Calculated properties

MACE-MPA-0 (machine-learned potential) run on WTaGeSi3 (P4mm) finished: unit-cell volume = 86.59 Å³, number of formula units Z = 1, volume per atom = 14.43 Å³